Crystal & Symmetry & Functional & Result \\
\hline
tetragonal KBa2HfTaO7 & P4/nmm & r²SCAN & volume of the conventional unit cell (24 atoms) 367.2 Å³; volume per atom 15.30 Å³ \\
tetragonal Na2SbF6 & P42/mnm & r²SCAN & volume of the conventional unit cell (18 atoms) 266.2 Å³; volume per atom 14.79 Å³ \\